Simulation summary

Compound; Space group; Theory; Remark; Result
Sn; R-3m, No. 166; GFN1-xTB (tight binding); -; "unit cell volume (hexagonal axes) 180.7 Å³; number of atoms in the cell 9"
Zn3MgSe2Te2; P3m1, No. 156; PET-OMat-S (machine-learned potential); -; "unit cell volume 221.4 Å³; number of atoms in the cell 8"
Co3Ta; Pmma, No. 51; r2SCAN meta-GGA; -; unit cell volume (8 atoms) 101.6 Å³
CoHPO3·H2O; P1, No. 1; r2SCAN+U+rVV10; -; "conventional cell volume (Z = 1) 104.1 Å³; volume per atom 11.57 Å³"
Zn12Pd5Ca2; R-3m, No. 166; r2SCAN meta-GGA; -; "unit-cell volume (hexagonal axes) 928.5 Å³; number of formula units Z 3; volume per atom 16.29 Å³"
HfLi8O6; R-3, No. 148; DFT (PBE); -; "cell volume (hexagonal axes) 404.4 Å³; number of formula units Z 3; volume per atom 8.988 Å³"
PdNb3B6; Pmmn, No. 59; r2SCAN meta-GGA; -; "unit cell volume 197.6 Å³; number of formula units Z 2"
PbCO3; R32, No. 155; rev-vdW-DF2; -; "unit cell volume (hexagonal axes) 225.9 Å³; number of atoms in the cell 15"
SrHBr; P4/nmm, No. 129; DFT (PBE); -; unit cell volume (6 atoms) 133.7 Å³
MgCdO2; Pmmn; SevenNet-l3i5 (machine-learned potential); -; "volume of the unit cell 93.53 Å³; number of atoms in the cell 8; volume per atom 11.69 Å³"
CaYCo2Al; Imm2; HSE06 hybrid DFT; doubtful: it relaxed to a cell whose proportions differ from the given one's by over 8%; volume of the conventional unit cell (10 atoms) 185.2 Å³
TiAsPS6; R3, No. 146; HSE06+D3; -; unit cell volume (hexagonal axes, Z = 3) 633.9 Å³